compound, space group, functional, result
aluminum antimonide, -, r2SCAN, cell volume V (Z = 4) 235.7 Å³
Ba₇O₂H₇Cl₃, R3m, r2SCAN+rVV10, cell volume V (hexagonal axes) 1300 Å³; number of atoms in the cell 57
Ni₁₂AlP₃, P4/mmm, MACE-MPA-0 (machine-learned potential), cell volume V 174.3 Å³; number of formula units Z 1
Y₃Zn₂CdIn₆, C2/m, HSEsol+SOC, cell volume V (24 atoms) 533.2 Å³
TiMn₂, P6₃/mmc, r2SCAN, cell volume V 147.8 Å³; number of atoms in the cell 12; volume per atom 12.32 Å³
Y₄Zr₄Pb₃Sb, I4mm, HSE06, cell volume V 634.9 Å³; number of formula units Z 2; volume per atom 26.45 Å³
CsCl₃, R-3m, TM, cell volume V (hexagonal axes) 363.0 Å³; number of formula units Z 3
MgHgSi₂As₄, Ama2, r2SCAN, cell volume V 768.5 Å³; number of formula units Z 4
Ga₆P₅N, Cm, MACE-MPA-0 (machine-learned potential), cell volume V 452.8 Å³; number of formula units Z 2; volume per atom 18.87 Å³
BaAg₂In₂, I4/mmm, PBE, cell volume V (Z = 2) 282.3 Å³
iron dioxide, P4₂/mnm, r2SCANh, cell volume V 59.70 Å³; number of formula units Z 2
EuZn₃In, I4mm, r2SCAN, cell volume V (10 atoms) 211.2 Å³